SrBeSbH (P3m1) (-1.5% uniaxial deformation along [0001]) was studied in HSE06, where its V/N equals 18.8 Å³/atom.

Within r2SCAN+U, the iron zirconium tantalum oxide FeZrTaO<sub>6</sub> (P4<sub>2</sub>nm) is found to have a mean Fe Bader volume of 7.7 Å^3, a mean Zr Bader volume of 10.0 Å^3, a mean Ta Bader volume of 9.0 Å^3 and a mean O Bader volume of 13.1 Å^3.

Within r2SCAN, BaNiGe3 (Cmcm) is found to have a spectral width of the hyperbolic regime of 0.00 eV and an average imaginary part of the interband relative permittivity (800–2500 nm) of 37.

the platinum tin phosphide Pt<sub>5</sub>SnP (P4/mmm) was studied in LDA, where its lowest zone-center optical phonon frequency (negative if imaginary) equals 54.98 1/cm.